Simulation summary

crystal	space group	functional	remark	intrinsic S at 300 K [uV/K]	intrinsic S at 600 K [uV/K]	intrinsic S at 900 K [uV/K]
Ag1 Nb1 S3	Cmcm	r2SCAN with spin–orbit coupling	The undoped crystal's own electrons and holes change the coefficient by 10 μV/K or more up to 10¹⁹ per cm³ at 300 K, up to 10²⁰ at 600 K and up to 10²⁰ at 900 K, and the second set's often at heavier doping and lower temperature too. Those values hang on the overlap, and on giving electrons and holes the same relaxation time. r2SCAN can close a real gap. HSE06 gives these bands a gap of 0.29 eV	18	22	25